DFT results

Formula, Symmetry, Method, Result
CaAg6Al6, #71, DFT (r2SCAN), distance to the convex hull 12 meV per atom; cohesive energy 3.30 eV per atom; DOS at E_F 0.23 per eV per atom; band value of the electronic specific heat coefficient 7.0 mJ/(mol K²); mass density 6.18 g/cm3
Ba2Sb2O7, #74, DFT (r2SCAN), vibrational entropy S_vib at T = 50 K 22 J/(mol K); vibrational entropy S_vib at T = 100 K 69 J/(mol K); vibrational entropy S_vib at T = 200 K 165 J/(mol K); vibrational entropy S_vib at T = 298 K 244 J/(mol K); vibrational entropy S_vib at T = 600 K 412 J/(mol K); vibrational entropy S_vib at T = 1000 K 548 J/(mol K)
ordered Ga0.5Al0.5Sb, #160, first-order quasi-harmonic phonons in HSE06 (with r2SCAN's k-mesh correction), HSE06 bulk modulus (Reuss average) at room temperature 53.6 GPa; mean linear thermal expansivity α_V/3 at room temperature from HSE06 5.5 ppm/°C; average Grüneisen parameter at room temperature (HSE06) 0.68; specific heat at constant pressure at room temperature calculated with HSE06 46.6 J/(mol K); HSE06 thermal pressure coefficient at room temperature 0.89 MPa/K; HSE06 volume at room temperature including vibrational effects 29.32 Å^3/atom
BaV2F12, Fd-3, "a learned potential, harmonic, on a structure that the potential relaxed and DFT didn't", MLIP ratio of the top to the bottom of the first phonon gap (1 if gapless) 1.28; zero-point energy from a machine-learned potential 56.5 meV per atom; harmonic lattice entropy at 298 K from ML force field phonons 453 J/(mol K)